First-principles data

Nb5N6 (P63/mcm) | DFT-r2SCAN | product of resistivity and electron mean free path along the least favourable axis: 20.8 ×10⁻¹⁶ Ω m²
In₄IrRh₃ (No. 123) | DFT-r2SCAN | product of resistivity and electron mean free path along the least favourable axis: 20.8 ×10⁻¹⁶ Ω m²
BiRuSc₄ (No. 15) | DFT-r2SCAN | product of resistivity and electron mean free path along the least favourable axis: 70.7 ×10⁻¹⁶ Ω m² | transport spin polarization: -34 %
Sn₄In₆Sr (No. 187) | DFT-r2SCAN | product of resistivity and electron mean free path along the least favourable axis: 21.5 ×10⁻¹⁶ Ω m²
Pd₃NiMg₄ (No. 166) | DFT-r2SCAN | product of resistivity and electron mean free path along the least favourable axis: 8.93 ×10⁻¹⁶ Ω m²
ZnNi₃B₂ (No. 12) | DFT-r2SCAN | product of resistivity and electron mean free path along the least favourable axis: 20.2 ×10⁻¹⁶ Ω m²
Bi₂CoSc₅ (No. 55) | DFT-r2SCAN | product of resistivity and electron mean free path along the least favourable axis: 117 ×10⁻¹⁶ Ω m² | transport spin polarization: -13 %
HfRuGa5 (P4/mmm) | DFT-r2SCAN | product of resistivity and electron mean free path along the least favourable axis: 17.2 ×10⁻¹⁶ Ω m²
Nb2Cu3Zn (P63/mmc) | DFT-r2SCAN | product of resistivity and electron mean free path along the least favourable axis: 20.1 ×10⁻¹⁶ Ω m² | transport spin polarization: 1 %
ZnNiSr₂ (No. 160) | r2SCAN+rVV10 | product of resistivity and electron mean free path along the least favourable axis: 19.8 ×10⁻¹⁶ Ω m²
AlPd₁₂Ti₃ (No. 123) | DFT-r2SCAN | product of resistivity and electron mean free path along the least favourable axis: 108 ×10⁻¹⁶ Ω m²
WNi9Si2 (P4/mmm) | DFT-r2SCAN | product of resistivity and electron mean free path along the least favourable axis: 39.8 ×10⁻¹⁶ Ω m²
SnPtCe (No. 189) | DFT-r2SCAN | product of resistivity and electron mean free path along the least favourable axis: 81.4 ×10⁻¹⁶ Ω m² | transport spin polarization: -10 %
CuNi₂ (No. 71) | DFT-r2SCAN | product of resistivity and electron mean free path along the least favourable axis: 7.78 ×10⁻¹⁶ Ω m² | transport spin polarization: 56 %
Pd₂V₃Ti₃ (No. 155) | DFT-r2SCAN | product of resistivity and electron mean free path along the least favourable axis: 29.7 ×10⁻¹⁶ Ω m²
Ti6GaAl5 (P2/m) | DFT-r2SCAN | product of resistivity and electron mean free path along the least favourable axis: 18.0 ×10⁻¹⁶ Ω m²